EAM (force field) run on Au3Pt (R-3m) finished: unit-cell volume (hexagonal axes) = 211.3 Å³, number of atoms in the cell = 12
MACE-MPA-0 (machine-learned potential) run on Pd2NiTe2 (Ibam) finished: unit-cell volume (20 atoms) = 373.6 Å³
r²SCAN run on NiRhZn2 (P4/mmm) finished: unit-cell volume = 50.04 Å³, number of formula units Z = 1
r²SCAN run on ZnAu2Lu (R-3m) finished: unit-cell volume (hexagonal axes, Z = 3) = 226.0 Å³
r²SCAN+rVV10 run on Na5IBr4 (I4/mmm) finished: unit-cell volume (20 atoms) = 544.2 Å³
rev-vdW-DF2 run on PbMgO2 (P4/nmm) finished: unit-cell volume = 146.1 Å³, number of atoms in the cell = 8
MACE-MPA-0 (machine-learned potential) run on Y2NiMg (P4/mmm) finished: unit-cell volume = 94.25 Å³, number of atoms in the cell = 4
PET-OMat-S+D3(BJ) (machine-learned potential) run on Zn2SSe (R3m) finished: unit-cell volume (hexagonal axes) = 252.3 Å³, number of formula units Z = 3, volume per atom = 21.03 Å³
PBEsol run on Y2InSc2N5 (C2/m) finished: unit-cell volume = 254.6 Å³, number of atoms in the cell = 20
PBE run on Au3Se2 (P4mm) finished: unit-cell volume (5 atoms) = 109.9 Å³
PBEsol run on Al3NiTa2 (P63/mmc) finished: unit-cell volume (Z = 2) = 173.6 Å³
r²SCAN+rVV10 run on In5AgSe8 (P-42m) finished: unit-cell volume (Z = 1) = 395.5 Å³, volume per atom = 28.25 Å³
r²SCAN+rVV10 run on FrIn3I8 (P-3m1) finished: unit-cell volume = 689.0 Å³, number of atoms in the cell = 12
r²SCAN run on Lu4S5O (C2) finished: unit-cell volume = 433.0 Å³, number of formula units Z = 2, volume per atom = 21.65 Å³
PBEsol run on Cs2SiCl5Br (I4mm) finished: unit-cell volume = 534.5 Å³, number of atoms in the cell = 18, volume per atom = 29.69 Å³
PBE run on Nb2O5 (P2/m) finished: unit-cell volume (7 atoms) = 98.79 Å³, volume per atom = 14.11 Å³
MACE-MPA-0 (machine-learned potential) run on AlAgSeS (I212121) finished: unit-cell volume = 376.3 Å³, number of formula units Z = 4
r²SCAN run on Sr2SiGeH12 (R-3m) finished: unit-cell volume (hexagonal axes) = 481.2 Å³, number of formula units Z = 3
PET-OMat-S (machine-learned potential) run on AlHf8 (I4/mmm) finished: unit-cell volume (18 atoms) = 389.5 Å³
r²SCAN run on YLiCs2H6 (Fm-3m) finished: unit-cell volume = 731.2 Å³, number of atoms in the cell = 40, volume per atom = 18.28 Å³
rSCAN run on rock-salt SrTe (Fm-3m) finished: unit-cell volume (Z = 4) = 300.9 Å³
PET-OMAD-S (machine-learned potential) run on AuCu2Sn (Cmcm) finished: unit-cell volume = 248.1 Å³, number of atoms in the cell = 16
r²SCAN run on Li3AlF6 (P21/c) finished: unit-cell volume (20 atoms) = 181.6 Å³
mBEEF run on Zn2CdMgSe4 (P-42m) finished: unit-cell volume = 204.3 Å³, number of atoms in the cell = 8, volume per atom = 25.53 Å³